Simulation summary

r2SCAN+rVV10 gives the stannite-type CuZn$_2$GaS$_4$(101) surface a surface energy γ of 0.8 J/m².
r2SCAN predicts that the Zr$_4$MoC$_4$N(10$\bar{1}$2) surface (P6$_3$/mmc, hexagonal) has a surface energy γ of 2.6 J/m².
r2SCAN gives the Heusler Pd$_2$TiSn(100) surface (Fm$\bar{3}$m, cubic) (outermost layer half a layer of Pd, subsurface TiSn) a surface energy γ of 1.6 J/m².
r2SCAN predicts that the (201) surface of Y2Ru (Pnma) (remark: perhaps lowered by a distortion) has a surface energy γ of 0.9 J/m².